{"formula": "Ga2AlP2As", "sg": "Imm2", "case": "+1% (010) biaxial strain", "xc": "PBEsol", "lowest optical phonon at the zone centre (negative if imaginary) [cm⁻¹]": 94.25, "mean electronic relative permittivity": 10.58, "mean lattice thermal conductivity at 300 K [W/(m K)]": 34.66, "mean lattice thermal conductivity at 300 K with a single isotope of each element [W/(m K)]": 35.42, "long-wavelength refractive index (mean over directions)": 3.253}
{"formula": "Ba2Au3Ga", "sg": "Pmm2", "xc": "HSE12", "lowest optical phonon at the zone centre (negative if imaginary) [cm⁻¹]": 47.99}
{"formula": "CuPSe", "sg": "Pmn21", "xc": "HSE06", "lowest optical phonon at the zone centre (negative if imaginary) [cm⁻¹]": 87.08}
{"formula": "MgYAu2Cd2", "sg": "P-3m1", "case": "+0.5% (0001) biaxial strain", "xc": "PBEsol", "lowest optical phonon at the zone centre (negative if imaginary) [cm⁻¹]": 51.62}
{"formula": "D022 VAl3", "sg": "I4/mmm", "case": "+1.6% uniaxial strain along [100], other dimensions held", "xc": "HSE06", "lowest optical phonon at the zone centre (negative if imaginary) [cm⁻¹]": 223.2}
{"formula": "WCuSe2", "sg": "P63mc", "xc": "PET-OMat-S (machine-learned potential)", "lowest optical phonon at the zone centre (negative if imaginary) [cm⁻¹]": 32.20}
{"formula": "MgCd3SSe3", "sg": "R3m", "case": "(0001) biaxial strain, ε∥ = +2%, ε⊥ = 0", "xc": "HSE06", "lowest optical phonon at the zone centre (negative if imaginary) [cm⁻¹]": 32.94}
{"formula": "L12 Ni3In", "case": "-1% [110] uniaxial strain", "xc": "PBEsol", "lowest optical phonon at the zone centre (negative if imaginary) [cm⁻¹]": 132.5}
{"formula": "MnIrCoGe", "sg": "F-43m", "case": "under an applied pressure of 12 GPa", "xc": "PBEsol", "lowest optical phonon at the zone centre (negative if imaginary) [cm⁻¹]": 201.1}
{"formula": "Nb2Pt", "sg": "P4/nmm", "xc": "rev-vdW-DF2", "lowest optical phonon at the zone centre (negative if imaginary) [cm⁻¹]": 72.68}
{"formula": "Ti3PtS4Se2Te2", "sg": "P1", "case": "constrained to the Sn3PtS4Se2Te2 lattice", "xc": "r²SCAN+D3(BJ)", "remark": "doubtful: a control may not isolate what it is meant to, or may not be quite as described", "lowest optical phonon at the zone centre (negative if imaginary) [cm⁻¹]": 34.89}